Calculated properties

- Ca2AgPuO6 (space group C2/m, no. 12): r2SCAN shifted to the HSE06 gap refractive index extrapolated to infinite wavelength 2.47, optical dielectric constant 6.10, refractive index n (λ = 589 nm) 2.21, double refraction at long wavelengths 0.370, optical anisotropy Δn (589 nm) 0.212, direct absorption onset at α = 1 μm⁻¹ 1.73 eV
- I41/amd Sn(101) on Pm-3m LaZn(110): r2SCAN+rVV10 W_sep 2.04 J/m2, shortest film–substrate distance 2.72 Å, contact potential difference Φ(Sn) − Φ(LaZn) 1.11 eV